Calculated properties

r²SCAN, harmonic run on MgB4 in Pnma finished: r2SCAN ratio of the top to the bottom of the first phonon gap (1 if gapless) = 1.07, E_ZPE (r2SCAN) = 110.3 meV per atom, r2SCAN vibrational entropy at 298 K = 49.5 J/(mol K); vs expt.: standard entropy = 51.9 J/(mol K) (298 K)